PdRuSr2N in P4/mmm was studied in r²SCAN, where its closest Ru–N contact distance equals 1.88 angstrom, its closest Sr–N contact distance equals 2.67 angstrom and its closest Sr–Pd contact distance equals 3.27 angstrom.

Sr2CoSe2O6Cl2 in P21/c was studied in r2SCAN+U, where its closest Se–O contact distance equals 1.67 angstrom, its closest Co–O contact distance equals 2.09 angstrom, its closest Co–Cl contact distance equals 2.50 angstrom and its closest Sr–O contact distance equals 2.51 angstrom.

NpTl2KBr6 in P21/c was studied in r2SCAN+rVV10, where its closest Np–Br contact distance equals 2.89 angstrom, its closest K–Br contact distance equals 3.18 angstrom and its closest Tl–Br contact distance equals 3.22 angstrom.

Pt4Sc7La3 in C2/m was studied in r²SCAN, where its closest Sc–Pt contact distance equals 2.70 angstrom and its closest La–Pt contact distance equals 3.08 angstrom.

Within r²SCAN, AlRu3Zr2 in P4/mmm is found to have a closest Ru–Al contact distance of 2.68 angstrom and a closest Zr–Ru contact distance of 2.76 angstrom.

Within r²SCAN, SmMo2O7F in P2/c is found to have a closest Mo–O contact distance of 1.70 angstrom and a closest Sm–F contact distance of 2.21 angstrom.

Mo2RhPt in Pmm2 was studied in r²SCAN, where its closest Mo–Rh contact distance equals 2.72 angstrom, its Mo–Mo nearest-neighbor distance equals 2.73 angstrom and its Pt–Pt nearest-neighbor distance equals 2.73 angstrom.

Within r²SCAN, IrNaCs2H6 in P-3m1 is found to have a closest Ir–H contact distance of 1.69 angstrom, a closest Na–H contact distance of 2.32 angstrom and a closest Cs–H contact distance of 3.09 angstrom.

IrBa2F8 in C2/m was studied in r²SCAN, where its closest Ir–F contact distance equals 1.91 angstrom and its closest Ba–F contact distance equals 2.56 angstrom.

Cs2TmLuS4 in P-3m1 was studied in r2SCAN+rVV10, where its closest Lu–S contact distance equals 2.71 angstrom, its closest Tm–S contact distance equals 2.72 angstrom and its closest Cs–S contact distance equals 3.43 angstrom.

Na3N in Pm-3m was studied in r2SCAN+rVV10, where its closest Na–N contact distance equals 2.35 angstrom.

Sc6PdS4 in Cmcm was studied in r²SCAN, where its closest Sc–S contact distance equals 2.56 angstrom and its closest Pd–Sc contact distance equals 2.70 angstrom.